DFT results

## TiLaMg<sub>6</sub> in P4/mmm
PBEsol results
remark: not the ground state
unit cell volume: 184.1 Å³
number of atoms in the cell: 8

## ZrHfSn<sub>2</sub>O<sub>6</sub> in P4/mmm
MACE-MPA-0 (machine-learned potential) results
unit-cell volume: 144.6 Å³
number of atoms in the cell: 10
volume per atom: 14.46 Å³

## WC-type molybdenum monophosphide
PET-MAD-S 1.6 (machine-learned potential) results
unit-cell volume (2 atoms): 28.84 Å³

## AlTlPAs in P3m1
r²SCAN results
unit cell volume (Z = 1): 99.91 Å³

## CdPbS<sub>2</sub> in Cm
vdW-DF-cx results
conventional cell volume: 184.3 Å³
number of formula units Z: 2

## Ga<sub>4</sub>Mg<sub>2</sub>O<sub>2</sub>S<sub>5</sub>Cl<sub>2</sub> in P3m1
r2SCAN+rVV10 results
conventional cell volume (Z = 1): 292.0 Å³

## AlFe<sub>14</sub>Ge in Cmmm
r²SCAN results
remark: doubtful
unit cell volume: 382.6 Å³
number of atoms in the cell: 32
volume per atom: 11.96 Å³

## IrRuLa<sub>4</sub> in Cmmm
r²SCAN results
conventional cell volume: 394.8 Å³
number of atoms in the cell: 12

## Ti<sub>4</sub>CN<sub>3</sub> in Cmmm
LDA results
unit cell volume: 148.4 Å³
number of formula units Z: 2

## Fe2P-type Pt<sub>2</sub>Ge
PET-OMat-S (machine-learned potential) results
unit cell volume: 143.1 Å³
number of atoms in the cell: 9
volume per atom: 15.90 Å³

## orthorhombic chromium(III) molybdate
r2SCAN+U results
cell volume V: 1091 Å³
number of atoms in the cell: 68

## In3GaAl2N6 in P3m1
optPBE-vdW results
unit-cell volume: 162.7 Å³
number of formula units Z: 1